First-principles data

MACE-MPA-0 (machine-learned potential) gives OSc4 (No. 64) (strained +1.2% in shear between [001] and [010]) a strain energy E_s of 0.392 meV atom⁻¹ and a shear stress component of 0.536 GPa. r2SCAN meta-GGA gives Au4Ca3Mg (No. 123) an interband imaginary permittivity ε″ at 3 eV of 5.2 and an interband imaginary permittivity ε″ at 5 eV of 4.5. GGA-PBEsol gives Na2HgS2 (I4/mmm) a min. optical phonon freq. at Γ (imag. as negative) of 19.64 1/cm. r2SCAN meta-GGA predicts that Pt2Sn3 (P63/mmc) has a slope of ω(P) for the highest-energy phonon of 3.1 cm-1/GPa, a Gruneisen parameter of the highest phonon mode of 2.11, a lowest mode gamma of vibrations at 50 cm-1 or higher of 2.0 and a modulus of volume elasticity of 118 GPa.